{"formula": "Ti3Fe3BP2", "sg": "P-62m", "xc": "DFT (r2SCAN)", "volume [Å³/atom]": 11.8}
{"formula": "Ba2NCl", "sg": "R-3m", "xc": "HSEsol", "calculated least direct gap [eV]": 1.77, "density [g/cm³]": 5.03, "energy above competing phases [meV/atom]": -43}
{"formula": "α-BeSO4", "case": "-2% biaxial strain in the (001) plane", "xc": "HSE06@PBE", "calculated smallest direct gap [eV]": 9.345}
{"formula": "NiPt", "sg": "R-3m", "xc": "CHGNet 0.3.0 (machine-learned potential)", "volume [Å³/atom]": 13.5}